Simulation summary

| crystal | symmetry | functional | result |
|---|---|---|---|
| gallium oxide (Ga2O3) | C2/c, monoclinic | HSE06 hybrid DFT | unit cell volume (80 atoms) 829.6 Å³ |
| NiP2 | Pnnm | r2SCAN meta-GGA | unit cell volume (Z = 2) 82.05 Å³ |
| AlIr2Mo | P4/mmm, tetragonal | PET-OMAD-S (machine-learned potential) | unit cell volume 55.89 Å³; number of atoms in the cell 4 |
| InNb3S6 | P6322 | r2SCAN meta-GGA | unit cell volume (20 atoms) 396.6 Å³; volume per atom 19.83 Å³ |
| Sr2Au2Sb | P4/mbm | SOGGA | unit cell volume (10 atoms) 263.1 Å³; volume per atom 26.31 Å³ |
| Cu5Pt2Al | C2/m, monoclinic | PET-OMat-S (machine-learned potential) | unit cell volume 210.4 Å³; number of formula units Z 2 |
| Pb3CdSe4 | Pm-3m, cubic | DFT (PBE) | unit cell volume 228.6 Å³; number of atoms in the cell 8; volume per atom 28.57 Å³ |
| Cd4Cu5Mg | P4/m, tetragonal | r2SCAN meta-GGA | unit cell volume (10 atoms) 155.4 Å³; volume per atom 15.54 Å³ |